Simulation summary

* MgCdF4 in I41md: TPSSh (remark: doubtful: it includes the strain energy of another functional's geometry) ΔH_mix relative to MgF₂ (P42/mnm) and CdF₂ (P42/mnm) 30.60 meV per atom